Computed values

crystal	system	functional	result
ordered zinc-blende SiGe	Au_i migration, charge state +1	HSE	energy barrier for three-dimensional migration 0.31 eV
orthorhombic yttrium(III) fluoride	Si_i migration, charge state 0	r²SCAN	migration barrier Em in the [0 1 0] direction 0.50 eV; upper bound on the 3D migration barrier 0.94 eV